* RuPt2 [C2/m]: PBEsol+DMFT Sommerfeld parameter γ 11.457 mJ/(mol K²)
* Co3Ge2 [R-3m, No. 166]: PBEsol+DMFT Sommerfeld parameter γ 25.700 mJ/(mol K²)
* Ir9Ti2Hf [P-3m1, No. 164]: PBEsol+DMFT Sommerfeld parameter γ 20.93 mJ/(mol K²)
* Nb4Ti2CN5 [P3m1, No. 156]: PBEsol+DMFT Sommerfeld parameter γ 21.94 mJ/(mol K²)
* MoHfB2 [Amm2, No. 38], constrained to the TaMoB2 lattice: PBEsol+DMFT Sommerfeld parameter γ 1.316 mJ/(mol K²)
* Co2TiZrSi2 [Imma, No. 74]: PBEsol+DMFT Sommerfeld parameter γ 16.800 mJ/(mol K²)
* NbN [Cmcm, No. 63], constrained to the MoN lattice: PBEsol+DMFT Sommerfeld parameter γ 1.674 mJ/(mol K²); vs experiment: unstrained NbN (phase not stated): Sommerfeld coefficient = 2.6 mJ/(mol K²) (low-temperature specific heat)
* MoNi3 [Pm-3m]: PBEsol+DMFT Sommerfeld parameter γ 36.164 mJ/(mol K²)